DFT results

Q: What does r²SCAN+rVV10 give for Li2TlBi in Fm-3m?
A: The ΔH_f is -0.4 eV/atom.